Q: What does AM05 give for W3Au intermetallic (Pm-3n, No. 223)?
A: The calculated electronic band gap is 0.00 eV.

Q: What does HSE06+SOC give for GeSb2Te4 (Pbam)?
A: The σ/τ (undoped, 300 K) is 0.0025 ×10¹⁸ per Ω m s, the σ/τ (undoped, 600 K) is 0.26 ×10¹⁸ per Ω m s and the σ/τ (undoped, 900 K) is 1.5 ×10¹⁸ per Ω m s.

Task: estimate the r2SCAN+rVV10 result for AgSn2SbSe4 (P2/m, No. 10).
Answer: DOS(EF) 0.13 per eV per atom

Task: estimate the HSE result for RbKTeO4 (Ama2, No. 40).
Answer: calculated electronic band gap 4.70 eV

Task: estimate the r2SCAN+rVV10 result for SiH3I (P21/c).
Answer: mh* (14° from a) 4.2 m_e, effective mass of holes in the b direction 5.3 m_e and hole effective mass at 14° from the c* axis 8.5 m_e

Task: estimate the LDA result for Ge5Si7 (P3m1, No. 156).
Answer: CBM effective mass 0.26 m_e

Task: estimate the r²SCAN result for Y16Ru15SbO48 (P-1, No. 2).
Answer: shear modulus G 67 GPa and E-modulus 181 GPa

Task: estimate the r²SCAN result for Sr6CaSn(BO3)6 (R-3, No. 148).
Answer: mean Bader charge on strontium atoms 1.66 e, mean Bader charge on calcium atoms 1.63 e, mean Bader charge on tin atoms 2.61 e, mean Bader charge on boron atoms 2.40 e and mean Bader charge on oxygen atoms -1.59 e

Experimentally, VC (Fm-3m) has a band gap of 0 eV (NaCl type, a metal, no gap).
Q: What does GW (G0W0 from PBE) give for rock-salt VC (Fm-3m)?
A: The calculated electronic band gap is 0.00 eV.

Q: What does r²SCAN give for the La_Hf–Si_Hf pair in HfZrO4 (hafnium zirconate) (Pc, No. 7) (ordered alloy structure) (remark: some electrons of La_Hf–Si_Hf(-3) may be the host's own; some electrons of Si_Hf(-2) may be the host's own)?
A: The pair binding energy for La_Hf′ + Si_Hf′′ ⇌ (La_Hf–Si_Hf)′′′ (positive if bound) is 0.00 eV.

Task: estimate the GGA-PBEsol result for bismuth indium selenide (BiInSe3) (Pnma, No. 62).
Answer: E_form -0.43 eV per atom

Task: estimate the r2SCAN+rVV10 result for H6Si2C2O3 (C2).
Answer: cell volume per atom 11.0 Å³ per atom

Task: estimate the r²SCAN result for CdSiSb2 (I-42d, No. 122).
Answer: electron-phonon contribution to the band gap temperature coefficient at room temperature (fixed lattice) -0.17 meV/K, constant-volume zero-point band-gap renormalisation -22 meV and vibrational correction to the static bandgap at room temperature without lattice expansion -60 meV

Q: What does r2SCAN+U give for a (010)-oriented surface of lanthanum manganese osmium oxide (La5MnOs3O16) (P-1, No. 2) (terminated by O over O, O, La, LaOs, La, O, O, 2 O, O, 2 O and Os and, on the other side, terminated by 2 O over 2 O and OsO)?
A: The mean E_surf is 1.45 J m⁻², the occupied surface-state energy relative to the VBM is 0.61 eV and the isotropic part of the mean tensile surface stress is 0.0 N/m.

Task: estimate the r²SCAN result for YPd4Zn3 intermetallic (R-3m, No. 166).
Answer: mean Bader charge on yttrium atoms 1.75 e, mean Bader charge on palladium atoms -0.71 e and mean Bader charge on zinc atoms 0.36 e

Task: estimate the r2SCAN+rVV10 result for C26H36Cd2N2S6 (P-1, No. 2).
Answer: shear modulus G 5.1 GPa, E-modulus 13.4 GPa, Poisson coefficient 0.31, density ρ 1.66 g cm⁻³, K 11.2 GPa and universal elastic anisotropy index 4.8

Task: estimate the r²SCAN result for L21 SmCu2In.
Answer: unscreened free-carrier plasma energy ħω_p 4.66 eV, first (lowest) plasmon energy 12.61 eV, solar absorptance of an opaque sample 46 %, visible transmittance T_vis at a film thickness of 10 nm 24 % and avg. Im ε_inter for λ from 800 to 2500 nm 24

Task: estimate the r²SCAN result for Tl8Mo3O20(SeO4) (P1, No. 1).
Answer: density ρ 8.33 g cm⁻³, formation energy with respect to competing phases 16 meV/atom and atomization energy per atom 4.09 eV per atom

Q: What does r2SCAN+rVV10 give for strontium lanthanum silver sulfide (SrLaAgS3) (Cmcm, No. 63) (remark: has imaginary modes)?
A: The largest imaginary phonon frequency is -33 cm^-1, the maximum phonon frequency is 289 cm^-1 and the frequency of the highest longitudinal optical (LO) mode at the Γ point is 289 cm^-1.

Task: estimate the r2SCAN+rVV10 with HSE06 band edges result for C_O in β-vanadia (crystallographic site 2e, x/a = 0.68, y/b = 0.25, z/c = 0.0).
Answer: ε(+4/+3) − Ev 0.86 eV and Ec − ε(+4/+3) 2.03 eV

Q: What does r2SCAN+SOC give for SrHg2Sn2 intermetallic (C2/m, No. 12) (remark: The undoped crystal's own electrons and holes change the coefficient by 10 μV/K or more up to 10²¹ per cm³ at 300 K, up to 10²¹ at 600 K and up to 10²¹ at 900 K, and the second set's often at heavier doping and lower temperature too. Those values, of which some even have their sign reversed, hang on the overlap, and on giving electrons and holes the same relaxation time. r2SCAN can close a real gap)?
A: The intrinsic Seebeck coefficient along the direction of highest electrical conductivity at room temperature is 1 μV K⁻¹, the intrinsic Seebeck coefficient along the direction of highest electrical conductivity at 600 K is 1 μV K⁻¹, the intrinsic Seebeck coefficient along the direction of highest electrical conductivity at 900 K is 2 μV K⁻¹, the Seebeck coefficient α without doping (second most conductive axis, T = 300 K) is -9 μV K⁻¹, the Seebeck coefficient α without doping (second most conductive axis, T = 600 K) is -20 μV K⁻¹ and the Seebeck coefficient α without doping (second most conductive axis, T = 900 K) is -30 μV K⁻¹.

Q: What does r²SCAN give for HgCu2SbSe2S2 (Fmm2, No. 42) (superlattice with a 1 + 1 repeat)?
A: The mean separation ⟨d⟩ between selenium and its 4 closest neighbors is 2.552 Å.

Q: What does r2SCAN+rVV10 give for P-6m2 NbN(10-10) on R3m GeTe(11-20)?
A: The shortest distance across the interface is 1.98 Å and the dipole potential step across the interface is 0.55 eV.

Q: What does r2SCAN and r2SCAN+rVV10 give for silver mercury aluminum telluride (AgHg2AlTe4) (I-42m, No. 121)?
A: The ωLO,max is 309 cm^-1.